First-principles data

HSE gives RbCu3SSe (No. 156) a volume of 27.8 Å³ per atom.